- Cs6PdSb2 [R-3m]: r2SCAN+rVV10 interband contribution to ε2 at 0.5 eV 0.17, interband contribution to ε2 at 0.75 eV 4.4, interband contribution to ε2 at 1 eV 5.6, interband contribution to ε2 at 1.25 eV 2.8, interband contribution to ε2 at 1.5 eV 7.2, interband contribution to ε2 at 2 eV 3.7
- Sc2N [#186]: HSE calculated band-gap energy 0.00 eV